Simulation summary

Crystal, Symmetry, Case, Method, Remark, Result
Bi1 Co1 O6 Ru1 Sr1, Pc, -, r²SCAN+U, -, Neel temperature 79 K; mean field temperature 128 K; Curie Weiss temperature -82 K; magnon bandwidth 35 meV; fastest magnon speed 8.6 km/s; slowest magnon speed 4.7 km/s
LiNbO3-type zinc metastannate, -, (0001) slab, r²SCAN, may be polar, surface energy 1.56 J/m2
B2 O6 Sc1 Y1, C2, -, HSE, -, theoretical least direct gap 6.02 eV
Al2 In2 Li4 S5 Se3, P1, biaxially strained by +0.5% in the (100) plane, HSE, -, theoretical smallest direct gap 3.610 eV
As1 Ba1 Cr1 O6, P312, -, r²SCAN+U, -, electron density of states mass 17 m_e; effective density of conduction states at 300 K 1.8e+21 per cm³; distance to the next conduction band of its spin 0.02 eV; hole mass 5.3 m_e; hole density of states mass 4.4 m_e; effective density of valence states at 300 K 2.3e+20 per cm³
Au2 Pd3 Zr2, C2/m, -, r²SCAN, -, formation energy -0.76 eV/atom
Ge3 Mn5 Y1, Cmcm, -, r²SCAN, -, largest spin moment within a sphere 3.74 μB; mean spin splitting in the top 1 eV of filled states 0.029 eV; mean spin splitting in the bottom 1 eV of empty states 0.021 eV; largest spin polarisation of a current 23 %; best other order less best altermagnet 1.0 meV per magnetic atom
tetragonal GeO2 (110) on top of tetragonal AlInP2 (100) [zincblende (110)], -, -, r²SCAN+rVV10, -, work of separation 1.09 J/m²; shortest distance across 1.72 Å; interface dipole 1.27 eV
delafossite copper scandium oxide, R-3m, -, r²SCAN, -, mean Bader basin volume (Cu) 16.3 Å³; mean Bader basin volume (Sc) 8.4 Å³; mean Bader basin volume (O) 13.1 Å³
Hf5TiIn2, C222, -, PET-OMAD-S (machine-learned potential), -, shear modulus (Hill average) 49.52 GPa; Young's modulus (Hill average) 128.1 GPa; highest zone-centre vibration of the computed cell 197.3 cm⁻¹; energy of mixing from Ti3In and Hf3In in the I4/mmm structure 15.02 meV/atom; Poisson's ratio (Hill average) 0.293; longitudinal speed of sound in a polycrystal 3.788 km/s
Cu2 Ir1 O9 Sr3, P-3m1, -, r²SCAN, -, bulk over shear modulus 2.07; longitudinal sound speed 6.03 km/s; transverse sound speed 3.27 km/s; mean sound speed 3.65 km/s; Debye temperature 477 K; minimum lattice thermal conductivity 1.3 W/(m K)
Fr2 I5 P1, I4mm, -, GGA-PBEsol, -, mean electronic relative permittivity 4.581; long-wavelength refractive index (mean over directions) 2.140
Bi2 Ca2 O1 Sr2, I4/mmm, holes, r²SCAN+SOC, "The undoped crystal's own electrons and holes change the coefficient by 10 μV/K or more up to 10¹⁸ per cm³ at 900 K, and the second set's often at heavier doping and lower temperature too. Those values hang on the gap, and on giving electrons and holes the same relaxation time. r2SCAN usually makes a gap too narrow. HSE06 gives these bands a gap of 0.75 eV", Seebeck coefficient at 300 K (doping 1e+18 per cm³) 367 μV/K; Seebeck coefficient at 300 K (doping 1e+19 per cm³) 189 μV/K; Seebeck coefficient at 300 K (doping 1e+20 per cm³) 73 μV/K
cubic Pd3Sn (110) on top of monoclinic Ba3As14 (010), -, -, r²SCAN+rVV10, -, shortest distance across 2.42 Å; interface dipole -0.63 eV
Mn2NiIn3, P4/mmm, -, PBEsol+DMFT, -, largest lasting moment of a d shell in the paramagnet 3.491 μB; largest instantaneous moment of a d shell 3.637 μB
N2 V1 W1, Pbcm, -, r²SCAN, -, bulk modulus 291 GPa
HfTiO4, P2/c, electrons, r²SCAN+SOC, -, Seebeck coefficient at 900 K (doping 1e+18 per cm³) -841 μV/K; Seebeck coefficient at 900 K (doping 1e+19 per cm³) -643 μV/K; Seebeck coefficient at 900 K (doping 1e+20 per cm³) -445 μV/K; Seebeck coefficient at 900 K (doping 1e+21 per cm³) -248 μV/K
Al4 Ni1 Zn1, I41/amd, -, r²SCAN, -, resistivity times mean free path along worst axis 11.3 ×10⁻¹⁶ Ω m²
Ta3N5, Cmcm, interstitial F, "r²SCAN, against HSE06's band edges", -, "defect's donor level, below the conduction-band bottom 1.41 eV; defect's acceptor level, above the valence-band top 0.82 eV; defect's deepest level, from the nearer band edge 0.82 eV"
B4 Mg1 Mo1, Immm, -, r²SCAN, -, states at the Fermi level 0.22 per eV per atom
Ca3 O7 Ti2, Cmc21, Ca 2p3/2 photoelectron line, HSE, -, binding energy from the valence band top 342.56 eV
Ir1 Ni1 Rh4, Cmc21, -, r²SCAN, -, site moments (Ni) 0.94 μB; site moments (Ir) 0.26 μB
CaBi3Fe3TiO12, R3, -, BEEF-vdW, -, magnetic moment 0.75 μB/atom
Cs2 Ge1 Se4, C2/m, -, r²SCAN+rVV10, -, bulk modulus 16 GPa